First-principles data

[DFT (r2SCAN)] Ho2Ti2O7 (Fd-3m) (remark: 4f moments left out): net moment per formula unit = 0.00 μB